{"formula": "tetragonal NbAs (103) covered by hexagonal NbN (10-10)", "xc": "r2SCAN+rVV10", "work per unit area to separate the interface into two free surfaces [J/m²]": 1.15, "smallest cross-interface atomic separation [Å]": 1.93, "Φ(NbN) − Φ(NbAs) [eV]": 0.689}
{"formula": "orthorhombic Cs2S (100) covered by cubic Nb3Au (100)", "xc": "r2SCAN+rVV10", "remark": "this method failed a lab check: work of separation", "work per unit area to separate the interface into two free surfaces [J/m²]": 1.08}
{"formula": "cubic SiC2N4 (111) covered by tetragonal MoO2 (100)", "xc": "r2SCAN+rVV10", "remark": "this method failed a lab check: work of separation", "work per unit area to separate the interface into two free surfaces [J/m²]": 1.08}
{"formula": "Pna21 MgGeN2(010) on F-43m AlAs(110)", "xc": "r2SCAN+rVV10", "work per unit area to separate the interface into two free surfaces [J/m²]": 1.46, "smallest cross-interface atomic separation [Å]": 1.83, "potential step due to the interface dipole [eV]": -0.815}
{"formula": "tetragonal SnO2 (101) covered by trigonal BaMg2Bi2 (0001), coincidence cell 3", "xc": "r2SCAN+rVV10", "work per unit area to separate the interface into two free surfaces [J/m²]": 1.73, "smallest cross-interface atomic separation [Å]": 1.93, "potential step due to the interface dipole [eV]": -1.99}
{"formula": "Im-3m Mo(100) on I4/mmm Ca4As2O(001)", "xc": "r2SCAN+rVV10", "remark": "this method failed a lab check: work of separation", "work per unit area to separate the interface into two free surfaces [J/m²]": 2.07}
{"formula": "P-3m1 Ge2As2Te5(0001) on P63/mmc BaAgSb(0001)", "xc": "r2SCAN+rVV10", "work per unit area to separate the interface into two free surfaces [J/m²]": 0.565, "smallest cross-interface atomic separation [Å]": 3.32, "potential step due to the interface dipole [eV]": 2.98}
{"formula": "hexagonal TaSi2 (0001) covered by tetragonal Cr5B3 (101)", "xc": "r2SCAN+rVV10", "work per unit area to separate the interface into two free surfaces [J/m²]": 4.91, "smallest cross-interface atomic separation [Å]": 2.08, "Φ(Cr5B3) − Φ(TaSi2) [eV]": 0.266}